Simulation summary

[HSE06] Cu4BrCl5 in Pmmn: calculated least direct gap = 0.39 eV